Computed values

According to PBE, rock-salt ZrN (space group Fm-3m) has a unit cell volume (8 atoms) of 97.06 Å³.
According to PBEsol, Sr2HgAsSb (space group Cmc21) has a unit cell volume of 601.7 Å³ and a number of formula units Z of 4.
According to r2SCAN, GaLa8Ge2 (space group C2/m, monoclinic) has a unit cell volume (22 atoms) of 676.1 Å³.
At the r2SCAN+D4 level, Mo2Pa2O11 (space group R-3m, rhombohedral) shows a unit cell volume (hexagonal axes, Z = 3) of 810.9 Å³.
According to PBE, Sc3Ir3Si4 (space group Im-3m) has a unit cell volume (40 atoms) of 694.8 Å³.
According to LDA, Sn3MgO4 (space group P4mm, tetragonal) has a unit cell volume of 134.4 Å³, a number of atoms in the cell of 8 and a volume per atom of 16.80 Å³.
At the PET-OMAD-S+D3(BJ) (machine-learned potential) level, CuAg2PS4 (space group I-4, tetragonal) shows a unit cell volume (Z = 2) of 297.2 Å³ and a volume per atom of 18.57 Å³.
At the HSE06 level, MnCaBaO4 (space group I4mm, tetragonal) shows a unit cell volume (Z = 2) of 184.9 Å³.
According to ADP (force field), Cu6Ta7 (space group R-3m, rhombohedral) has a unit cell volume (hexagonal axes) of 609.4 Å³ and a number of atoms in the cell of 39.
At the HSEsol level, SnCd32Se23S8 (space group Cm, monoclinic) shows a unit cell volume of 3491 Å³, a number of formula units Z of 2 and a volume per atom of 27.27 Å³.
At the r2SCAN+rVV10 level, Cs6O2Te (space group P31m, trigonal) shows a unit cell volume of 369.8 Å³ and a number of atoms in the cell of 9.
At the MN15 level, HfNH (space group F-43m, cubic) shows a unit cell volume of 118.1 Å³ and a number of formula units Z of 4.
According to r2SCAN, Cd4Au2Ac (space group I4/mmm, tetragonal) has a unit cell volume of 315.3 Å³ and a number of formula units Z of 2.
At the LDA level, AgCuLa2Mg2P4 (space group Cm, monoclinic) shows a unit cell volume of 409.4 Å³, a number of atoms in the cell of 20 and a volume per atom of 20.47 Å³.
According to PBE, ordered Mg0.75Hg0.25Te (space group R3m, rhombohedral) has a unit cell volume (hexagonal axes) of 841.2 Å³, a number of atoms in the cell of 24 and a volume per atom of 35.05 Å³.
At the SevenNet-l3i5 (machine-learned potential) level, PtNb7 (space group R-3m, rhombohedral) shows a unit cell volume (hexagonal axes, 48 atoms) of 869.8 Å³ and a volume per atom of 18.12 Å³.